First-principles data

We ran r2SCAN meta-GGA on the (001) surface of Ca3WO6 [P21/c] and found that its E_surf is 1.14 J m-2.

When the (11-21) surface of Y3CuSiS7 [P63] is calculated with r2SCAN meta-GGA, the E_surf is 0.76 J m-2.

We ran r2SCAN meta-GGA on the (210) surface of Zr2NbSi2 [P4/mbm] and found that its E_surf is 2.50 J m-2.

We ran r²SCAN+rVV10 on the (111̄) face of triclinic PdTe₇O₁₅ [P1] and found that its E_surf is 0.50 J m-2.

When the (512) surface of Ca3HfZr2N6 [C2/m] (ending in CaZrN2 (out of Ca3HfZr2N6) over Ca2HfZrN4 (out of Ca3HfZr2N6) and Ca3HfZr2N6) is calculated with r2SCAN meta-GGA, the E_surf is 1.57 J m-2.

When the (1̄11) face of triclinic BaSb₂F₁₂ (barium hexafluoroantimonate) [P1̄] (outermost layer F, subsurface half a layer of F, F, Sb, F, 2 F and Ba) is calculated with r²SCAN+rVV10, the E_surf is 0.26 J m-2.

When the (101̄4) face of rhombohedral ScTaN₂ [R3̄m] is calculated with r2SCAN meta-GGA, the E_surf is 1.48 J m-2.

When the (110) face of triclinic CdSnGeSbP [P1] is calculated with r2SCAN meta-GGA (remark: perhaps lowered by a distortion), the E_surf is 0.47 J m-2.

We ran r2SCAN meta-GGA on the (110) face of orthorhombic GaAsO₄ (gallium orthoarsenate) [C222₁] (outermost layer GaO, subsurface O) and found that its E_surf is 0.83 J m-2.

When the (001) face of orthorhombic Ta₆RhPt₅ [Immm] (film thickness 11.8 Å) is calculated with HISS (remark: doubtful: it includes the strain energy of another functional's geometry), the E_surf is 3.09 J m-2.

When the (110) face of monoclinic Tl₅SrTiVS₈ [P2] is calculated with r²SCAN+rVV10, the E_surf is 0.31 J m-2.

We ran vdW-DF3-opt1 on the (100) surface of NbNi2 [Cmcm] (7.8 Å film) (remark: doubtful: it includes the strain energy of another functional's geometry) and found that its E_surf is 2.75 J m-2.

When the (010) surface of TiCoAl4 [Amm2] (9.8 Å film) is calculated with r2SCAN meta-GGA, the E_surf is 1.71 J m-2.

When the (011̄8) face of rhombohedral LuPa₃N₄ [R3̄m] is calculated with r2SCAN meta-GGA, the E_surf is 1.71 J m-2.

We ran r²SCAN+rVV10 on the (111̄) face of monoclinic PtIn₃₁Te₁₆Se₃₂ [Cm] and found that its E_surf is 0.47 J m-2.

When the (121) surface of CuGaGeS4 [I-4] is calculated with r2SCAN meta-GGA (remark: may be polar), the E_surf is 0.67 J m-2.

We ran r2SCAN meta-GGA on the (01-12) surface of MgMnTi2O6 [R3] and found that its E_surf is 1.26 J m-2.

We ran r2SCAN meta-GGA on the (0001) face of rhombohedral Zr₄CuAl₇ [R3̄m] and found that its E_surf is 1.75 J m-2.

When the (041) face of orthorhombic Nd₂Ni₂In [Cmmm] (spin polarisation off) is calculated with r2SCAN meta-GGA, the E_surf is 1.05 J m-2.

We ran DFT (PBEsol) on the (100) face of tetragonal Li₂SrAg₂ [P4/mmm] and found that its E_surf is 0.68 J m-2.

We ran r2SCAN meta-GGA on the (213̄3) face of trigonal Nb₂W₃Mo₄ [P3̄m1] and found that its E_surf is 3.29 J m-2.

When the (010) face of orthorhombic Ni₂Se [Cmcm] is calculated with r2SCAN meta-GGA, the E_surf is 0.07 J m-2.

We ran r²SCAN+rVV10 on the (010) face of orthorhombic Na₃SI [Pnma] and found that its E_surf is 0.33 J m-2.

When the (101̄4) face of rhombohedral Ni₂FeOsO₆ [R3] is calculated with r²SCAN+U (remark: may be polar), the E_surf is 1.49 J m-2.

We ran r2SCAN meta-GGA on the (001) face of orthorhombic Y₂Ni₂In [Cmmm] (outermost layer half a layer of Y, subsurface Ni₂In) and found that its E_surf is 1.57 J m-2.

When the (112̄0) face of hexagonal Hf₄AlC₂Te [P6̄m2] (film thickness 6.7 Å) is calculated with PET-OMat-S (machine-learned potential), the E_surf is 1.68 J m-2.

We ran r²SCAN+rVV10 on the (010) face of monoclinic MgHg₂Te₃ [Cc] (outermost layer MgHgTe₂, subsurface Hg₂Te₂) and found that its E_surf is 0.36 J m-2.

When the (111) face of tetragonal Fe₂PdPt [P4/mmm] is calculated with r2SCAN meta-GGA, the E_surf is 1.82 J m-2.

We ran DFT (PBEsol) on the (0001) face of hexagonal Y₂Tc₃Rh [P6₃/mmc] and found that its E_surf is 2.02 J m-2.

When the (010) face of orthorhombic NbGaSi [Fdd2] is calculated with r2SCAN meta-GGA, the E_surf is 1.93 J m-2.

When the (001) surface of Pt3Al [I4/mcm] (ending in half a plane of Pt over PtAl) is calculated with r2SCAN meta-GGA, the E_surf is 2.27 J m-2.

When the (110) surface of Co2PtNiAl2 [P4mm] (5.9 Å film) is calculated with DFT (PBEsol), the E_surf is 2.23 J m-2.